Simulation summary

formula & symmetry & case & method & remark & result \\
\hline
Ti3TeSe3 & C2/m & random alloy & r2SCAN+rVV10 & - & mixing energy 18.5 meV per atom; ΔH_mix/[x(1 − x)] 0.173 eV per shared site; spin magnetisation per atom 0.12 μ_B/atom; theoretical density 5.73 g/cc; volume in excess of the Vegard's law prediction 0.4 % \\
Zr0.25Hf0.75 & P63/mmc & random alloy & r2SCAN & - & mixing energy 2.4 meV per atom; ΔH_mix/[x(1 − x)] 0.013 eV per shared site; theoretical density 11.49 g/cc; volume in excess of the Vegard's law prediction 0.0 % \\
Cu₂ZrIn₀.₂₅Al₀.₇₅ & #225 & randomly mixed alloy & r2SCAN & - & mixing energy 1.7 meV per atom; ΔH_mix/[x(1 − x)] 0.036 eV per shared site; theoretical density 7.27 g/cc; volume in excess of the Vegard's law prediction 0.1 % \\
Ti₀.₅Hf₀.₅ & #194 & randomly mixed alloy & r2SCAN & - & mixing energy 38.2 meV per atom; ΔH_mix/[x(1 − x)] 0.153 eV per shared site; theoretical density 9.46 g/cc; volume in excess of the Vegard's law prediction 0.7 % \\
TiNi₀.₅Cu₀.₅Si & #62 & randomly mixed alloy & r2SCAN & - & mixing energy 8.6 meV per atom; ΔH_mix/[x(1 − x)] 0.103 eV per shared site; theoretical density 5.71 g/cc; volume in excess of the Vegard's law prediction 0.1 % \\
Sr₀.₅Ca₀.₅WO₄ & #88 & randomly mixed alloy & r2SCAN & - & mixing energy 6.3 meV per atom; ΔH_mix/[x(1 − x)] 0.152 eV per shared site; theoretical density 6.24 g/cc; volume in excess of the Vegard's law prediction 0.1 % \\
Ge0.733Ru0.267Te & R3m & random alloy & r2SCAN+rVV10 & The cell didn't keep the structure that is given, since its atoms moved up to 1.8 Å from their sites and it was strained by 5%, so its values are those of a distorted form & mixing energy 3.4 meV per atom; ΔH_mix/[x(1 − x)] 0.034 eV per shared site; theoretical density 6.87 g/cc; volume in excess of the Vegard's law prediction 0.2 % \\
Sr0.625Ba0.375Gd2O4 & Pnma & random alloy & r2SCAN & - & mixing energy 4.5 meV per atom; ΔH_mix/[x(1 − x)] 0.133 eV per shared site; spin magnetisation per atom 0.00 μ_B/atom; theoretical density 7.40 g/cc; volume in excess of the Vegard's law prediction 0.2 % \\
CdSn₀.₁Ge₀.₉As₂ & #122 & randomly mixed alloy & r2SCAN+rVV10 & - & mixing energy 2.2 meV per atom; ΔH_mix/[x(1 − x)] 0.096 eV per shared site; theoretical density 5.59 g/cc; volume in excess of the Vegard's law prediction 0.0 % \\
NiSi₀.₅Ge₀.₅ & #62 & randomly mixed alloy & r2SCAN & - & mixing energy 10.5 meV per atom; ΔH_mix/[x(1 − x)] 0.084 eV per shared site; theoretical density 7.18 g/cc; volume in excess of the Vegard's law prediction 0.2 % \\